Within r2SCAN, LiMgN4WY (space group #82) is found to have a largest coupling of a longitudinal thickness vibration of 5.0 %, a largest longitudinal piezoelectric strain coefficient of 22.5 pC/N, a largest longitudinal piezoelectric stress coefficient of 1.08 C/m², a largest transverse coefficient e31,f of a clamped film of 2.90 C/m², a largest longitudinal piezoelectric voltage coefficient of 108.3 mV m/N and a largest harvesting figure e31,f²/ε of 47.0 GPa.